Computed values

| Formula | Space group | System | Method | Remark | Result |
|---|---|---|---|---|---|
| cubic Ca3NF3 | #221 | at 300 kelvin | DFT-r2SCAN | - | frequency below which heat is carried in 100 nm grains (50%) 150 cm-1; frequency below which heat is carried in 100 nm grains (90%) 252 cm-1 |
| tetragonal Fe6CoSi | #123 | (1 0 0) facet, top layer Fe3Si, then Fe3Co | DFT-r2SCAN | - | work function 4.61 eV |
| Ba5In4Te4S7 | Imm2 | temperature: 300 | DFT-HSE06 | - | lattice thermal conductivity in its best direction at 300 K by the Boltzmann equation in HSE06 1.88 W/(m K); mean lattice thermal conductivity with one isotope of each element at 300 K by the Boltzmann equation in HSE06 1.09 W/(m K); share of the heat-carrying phonons' scattering that is by four-phonon collisions at 300 K by the Boltzmann equation in HSE06 14.6 %; free path beyond which half of the heat is carried at 300 K by the Boltzmann equation in HSE06 15.6 nm; lattice thermal conductivity along a at 300 K by the Boltzmann equation in HSE06 1.88 W/(m K); lattice thermal conductivity along b at 300 K by the Boltzmann equation in HSE06 0.59 W/(m K) |
| hexagonal ordered Ba0.5Sr0.5In3 | #187 | - | DFT-r2SCAN | - | formation energy -0.45 eV/atom |
| hexagonal K3SmGa3B12S12I | #182 | - | r²SCAN+rVV10 | - | formation energy -0.93 eV/atom |
| monoclinic CoNi | #12 | - | DFT-r2SCAN | - | colour CIELAB (L*) 83; colour CIELAB (a*) 3; colour CIELAB (b*) -3; colour CIELAB (C*) 5 |
| hexagonal MoSe2(0001) covered by cubic CdSe(111)A | - | - | r²SCAN+rVV10 with HSE06 band edges | - | valence offset (film less substrate) -0.866 eV; conduction offset (film less substrate) -0.877 eV |
| Ta(110)/brookite-type TiO2(110) stack | - | - | r²SCAN+rVV10 | - | spacing 1.21 Å |
| trigonal MgHgZnS3 | #156 | - | DFT-PBEsol | - | elastic constant C13 44.05 GPa; elastic constant C33 107.9 GPa; elastic constant C44 17.08 GPa; Poisson's ratio (Hill average) 0.358; longitudinal speed of sound in a polycrystal 4.349 km/s; transverse speed of sound in a polycrystal 2.045 km/s |
| monoclinic lithium hypophosphite (LiH2PO2) | #12 | - | r²SCAN+rVV10 | - | field gradient Vzz (Li) 0.066 ×10²¹ V/m²; field gradient's asymmetry (Li) 0.42; quadrupole coupling size (Li) 0.064 MHz; highest NQR line (Li) 0.033 MHz; field gradient Vzz (H) 1.60 ×10²¹ V/m²; field gradient's asymmetry (H) 0.01 |
| La2AgAl4Si3 | P-4m2 | - | DFT-r2SCAN | - | mean Bader basin volume (La) 22.9 Å³; mean Bader basin volume (Ag) 23.8 Å³; mean Bader basin volume (Al) 10.6 Å³; mean Bader basin volume (Si) 29.0 Å³ |
| MgSiAsP | Cc | Si 2p3/2 core level | DFT-HSE06 | - | binding energy from the valence band top 99.58 eV |
| Mg2SbAs3 | Cmc21 | - | sX-LDA | - | onset of strong absorption (10 per μm) 1.385 eV; reflectance at 589 nm 32.14 %; refractive index at 589 nm 3.149; extinction coefficient at 589 nm 1.161; refractive index at 193 nm 1.643; extinction coefficient at 193 nm 2.137 |
| hexagonal Ta4AuC2S | #187 | - | DFT-PBEsol | - | formation energy -0.68 eV/atom |
| trigonal SiO2(01-11) with a tetragonal W5Si3(110) overlayer | - | - | r²SCAN+rVV10 with HSE06 band edges | this method failed a lab check: a barrier's change between two metals on one substrate | electron barrier 4.25 eV; hole barrier 3.61 eV |
| monoclinic CsLiCrTe3 | #11 | - | r²SCAN+rVV10 | - | site moments (Cr) 3.08 μB |
| tetragonal TiNi2ZnAl4 | #139 | - | DFT-r2SCAN | - | field gradient Vzz (Ti) -1.23 ×10²¹ V/m²; field gradient's asymmetry (Ti) 0.00; quadrupole coupling size (Ti) 7.37 MHz; highest NQR line (Ti) 1.58 MHz; field gradient Vzz (Ni) -1.62 ×10²¹ V/m²; field gradient's asymmetry (Ni) 0.00 |
| cubic Sc3Ga5O12 | #230 | nickel in an interstitial position (Ni_i) | the study of a defect (r²SCAN, against HSE06's band edges) | - | defect's formation energy in mid-gap, under the growth that favours it 2.68 eV; interstitial's formation energy in mid-gap, from its element 2.68 eV |
| NiAu2(NH3)2(CN)4 | C2/c | - | r²SCAN+rVV10 | - | elastic constant (C11) 87.4 GPa; elastic constant (C12) 24.1 GPa; elastic constant (C13) 46.0 GPa; elastic constant (C22) 24.9 GPa; elastic constant (C23) 12.5 GPa; elastic constant (C33) 69.6 GPa |
| triclinic Cs2LiNbS4 | #2 | n-type carriers | r²SCAN + spin-orbit coupling | - | highest power factor over relaxation time (300 K) 7.0 ×10¹⁰ W/(m K² s); highest power factor over relaxation time (600 K) 11 ×10¹⁰ W/(m K² s); highest power factor over relaxation time (900 K) 12 ×10¹⁰ W/(m K² s) |
| trigonal scandium oxysulfide (Sc2O2S) | #164 | - | DFT-r2SCAN | - | bulk over shear modulus 1.86; longitudinal sound speed 8.23 km/s; transverse sound speed 4.61 km/s; mean sound speed 5.13 km/s; Debye temperature 641 K; minimum lattice thermal conductivity 1.7 W/(m K) |
| quartz (silica) | #154 | copper-magnesium pair (Cu_i–Mg_Si) | DFT-HSE06 | Mg_Si–Cu_i can rearrange into a lower defect | net spin moment (charge -1) 0 μB |
| monoclinic C10H8BrN3O2 | #11 | +2% (001) biaxial strain, out-of-plane dimension fixed | TPSSh | - | calculated smallest direct gap 3.239 eV |
| tetragonal ordered Cd0.5Hg0.5MnS2 | #121 | - | MACE-MPA-0 (machine-learned potential) | - | formation energy -0.49 eV/atom |